Calculated properties

| Crystal | Space group | Case | Theory | Work of adhesion to Pd(001) by r2SCAN+rVV10 [J/m²] | Wetting ratio with Pd(001) by r2SCAN+rVV10 | Energy of the interface with Pd(001) by r2SCAN+rVV10 [J/m²] |
|---|---|---|---|---|---|---|
| CaNb2O4 | #57 | partner: Pd(001) | r2SCAN+rVV10 | 1.42 | 0.34 | 2.10 |